Crystal; Space group; Case; Method; Frequency below which heat is carried in 100 nm grains (50%) [cm-1]; Frequency below which heat is carried in 100 nm grains (90%) [cm-1]
BaO₆PtRu; No. 149; temperature: 600 K; DFT (r2SCAN); 66; 196
La₂S₅Ti; No. 62; temperature: 300 K; DFT (r2SCAN); 58; 153
Ba2CaTeO6; Fm-3m; at 600 K; DFT (r2SCAN); 80; 375
indium antimonate; No. 14; temperature: 300 K; DFT (r2SCAN); 119; 242
LiNaS; No. 129; temperature: 300 K; DFT (r2SCAN); 118; 318
Ca2Sb; I4/mmm; at 600 K; r2SCAN+rVV10; 69; 184
AlGaMgTe₄; No. 82; temperature: 300 K; r2SCAN+rVV10; 40; 83
InAsO3; R3m; at 300 K; DFT (r2SCAN); 67; 122
La₆O₁₂W; No. 148; temperature: 300 K; DFT (r2SCAN); 60; 161
CuAuF5; P-1; at 300 K; DFT (r2SCAN); 59; 256
BBa₂Cl₁₇Zr₆; No. 87; temperature: 300 K; r2SCAN+rVV10; 33; 211
NiPtO3; R-3; at 300 K; r2SCAN+U; 94; 192
Ba₂EuNbO₆; No. 15; temperature: 300 K; DFT (r2SCAN); 81; 305
CsVS2; C2/c; at 300 K; r2SCAN+rVV10; 109; 321
Ni₅O₁₅Sr₆; No. 155; temperature: 300 K; r2SCAN+U; 60; 316
CsO₈P₂Sb; No. 147; temperature: 300 K; DFT (r2SCAN); 79; 273
CoWO3F2; Cmcm; at 300 K; r2SCAN+U; 83; 739